Calculated properties

BaMgTl (space group P4/nmm) by r2SCAN → plasma frequency 3.30 eV, rms Fermi velocity 4.77 ×10⁵ m/s, resistivity times mean free path 22.8 ×10⁻¹⁶ Ω m², lowest plasma frequency 1.13 eV, highest plasma frequency 3.96 eV, resistivity times mean free path along best axis 15.8 ×10⁻¹⁶ Ω m²
Fe6ZnInN2 (space group R-3m) by r2SCAN → plasma frequency 2.20 eV, rms Fermi velocity 1.74 ×10⁵ m/s, resistivity times mean free path 19.2 ×10⁻¹⁶ Ω m², lowest plasma frequency 1.83 eV, highest plasma frequency 2.36 eV, resistivity times mean free path along best axis 17.6 ×10⁻¹⁶ Ω m²
rhombohedral Nb-Mn compound NbMn3 (space group R-3m) by r2SCAN → plasma frequency 1.22 eV, rms Fermi velocity 1.09 ×10⁵ m/s, resistivity times mean free path 39.4 ×10⁻¹⁶ Ω m², lowest plasma frequency 1.11 eV, highest plasma frequency 1.27 eV, resistivity times mean free path along best axis 37.5 ×10⁻¹⁶ Ω m²
monoclinic Sr-Au-Sn compound Sr8Au2Sn (space group C2/m) by r2SCAN → plasma frequency 1.87 eV, rms Fermi velocity 3.29 ×10⁵ m/s, resistivity times mean free path 49.5 ×10⁻¹⁶ Ω m², lowest plasma frequency 1.73 eV, highest plasma frequency 2.05 eV, resistivity times mean free path along best axis 43.4 ×10⁻¹⁶ Ω m²
rhombohedral CuTi4S8 (copper titanium sulfide) (space group R-3m) by r2SCAN → plasma frequency 2.06 eV, rms Fermi velocity 2.50 ×10⁵ m/s, resistivity times mean free path 30.2 ×10⁻¹⁶ Ω m², lowest plasma frequency 0.81 eV, highest plasma frequency 2.46 eV, resistivity times mean free path along best axis 21.5 ×10⁻¹⁶ Ω m²
orthorhombic AgAsSe (space group Pnma) by r²SCAN+rVV10 → plasma frequency 0.97 eV, rms Fermi velocity 3.41 ×10⁵ m/s, resistivity times mean free path 190 ×10⁻¹⁶ Ω m², lowest plasma frequency 0.52 eV, highest plasma frequency 1.48 eV, resistivity times mean free path along best axis 88.4 ×10⁻¹⁶ Ω m²
hexagonal La3AgAl3Ge2 (lanthanum silver aluminum germanide) (space group P-62m) by r2SCAN → plasma frequency 2.64 eV, rms Fermi velocity 3.72 ×10⁵ m/s, resistivity times mean free path 27.8 ×10⁻¹⁶ Ω m², lowest plasma frequency 2.03 eV, highest plasma frequency 2.90 eV, resistivity times mean free path along best axis 24.1 ×10⁻¹⁶ Ω m²
triclinic NiCr5S8 (nickel chromium sulfide) (space group P-1) by r2SCAN → plasma frequency 1.58 eV, rms Fermi velocity 2.67 ×10⁵ m/s, resistivity times mean free path 55.9 ×10⁻¹⁶ Ω m², lowest plasma frequency 1.13 eV, highest plasma frequency 1.89 eV, resistivity times mean free path along best axis 40.4 ×10⁻¹⁶ Ω m²
PdIrO4 (space group I41md) by r2SCAN → plasma frequency 2.33 eV, rms Fermi velocity 2.12 ×10⁵ m/s, resistivity times mean free path 21.2 ×10⁻¹⁶ Ω m², lowest plasma frequency 2.09 eV, highest plasma frequency 2.44 eV, resistivity times mean free path along best axis 19.6 ×10⁻¹⁶ Ω m²
orthorhombic Ti-Cu-Zn compound Ti3Cu2Zn3 (space group Immm) by r2SCAN → plasma frequency 2.75 eV, rms Fermi velocity 2.67 ×10⁵ m/s, resistivity times mean free path 19.0 ×10⁻¹⁶ Ω m², lowest plasma frequency 1.99 eV, highest plasma frequency 3.78 eV, resistivity times mean free path along best axis 10.5 ×10⁻¹⁶ Ω m²
tetragonal Ca8As5Se (space group I-4) by r²SCAN+rVV10 → plasma frequency 1.65 eV, rms Fermi velocity 2.38 ×10⁵ m/s, resistivity times mean free path 46.7 ×10⁻¹⁶ Ω m², lowest plasma frequency 1.65 eV, highest plasma frequency 1.66 eV, resistivity times mean free path along best axis 46.2 ×10⁻¹⁶ Ω m²
Sc2W2Si2C (space group C2/m) by r2SCAN → plasma frequency 2.69 eV, rms Fermi velocity 4.49 ×10⁵ m/s, resistivity times mean free path 33.2 ×10⁻¹⁶ Ω m², lowest plasma frequency 2.36 eV, highest plasma frequency 3.11 eV, resistivity times mean free path along best axis 25.7 ×10⁻¹⁶ Ω m²
hexagonal Nd-Au-In compound NdAuIn (space group P-62m) by r2SCAN → plasma frequency 3.14 eV, rms Fermi velocity 4.54 ×10⁵ m/s, resistivity times mean free path 23.6 ×10⁻¹⁶ Ω m², lowest plasma frequency 2.09 eV, highest plasma frequency 4.56 eV, resistivity times mean free path along best axis 11.4 ×10⁻¹⁶ Ω m²
tetragonal Fe-Ir-Zn compound Fe2IrZn (space group P4/mmm) by r2SCAN → plasma frequency 5.56 eV, rms Fermi velocity 5.86 ×10⁵ m/s, resistivity times mean free path 10.9 ×10⁻¹⁶ Ω m², lowest plasma frequency 4.78 eV, highest plasma frequency 5.91 eV, resistivity times mean free path along best axis 9.84 ×10⁻¹⁶ Ω m²
orthorhombic Y2CuGe3 (yttrium copper germanide) (space group Pmm2) by r2SCAN → plasma frequency 3.96 eV, rms Fermi velocity 5.65 ×10⁵ m/s, resistivity times mean free path 18.9 ×10⁻¹⁶ Ω m², lowest plasma frequency 3.42 eV, highest plasma frequency 4.65 eV, resistivity times mean free path along best axis 14.6 ×10⁻¹⁶ Ω m²
monoclinic Ba-Pd compound Ba7Pd5 (space group C2/m) by r2SCAN → plasma frequency 2.25 eV, rms Fermi velocity 3.85 ×10⁵ m/s, resistivity times mean free path 39.2 ×10⁻¹⁶ Ω m², lowest plasma frequency 1.88 eV, highest plasma frequency 2.56 eV, resistivity times mean free path along best axis 32.2 ×10⁻¹⁶ Ω m²